First-principles data

PBE+U predicts that Mg4GdCu in No. 65 has a unit-cell volume (Z = 8) of 1086 Å³ and a volume per atom of 22.63 Å³.
GGA-PBEsol gives ReMoP2As2 in No. 1 a conventional cell volume (6 atoms) of 92.60 Å³ and a volume per atom of 15.43 Å³.
r²SCAN predicts that Rb2SiS3 in No. 12 has a unit cell volume of 721.0 Å³, a number of atoms in the cell of 24 and a volume per atom of 30.04 Å³.
r²SCAN gives InAlCl4 in No. 19 a cell volume V (24 atoms) of 737.5 Å³.